DFT results

compound, symmetry, theory, result
tetragonal YOF, P4/nmm, r2SCAN, unit cell volume (Z = 2) 80.10 Å³
Sr₂Cu intermetallic, Pnnm, r2SCAN, unit cell volume (Z = 2) 241.7 Å³
scandium monoselenide, P6₃/mmc, PET-OMat-S (machine-learned potential), unit cell volume 84.22 Å³; number of formula units Z 2
niobium nitride Nb₅N₆, C2/m, r2SCAN, unit cell volume 246.0 Å³; number of atoms in the cell 22; volume per atom 11.18 Å³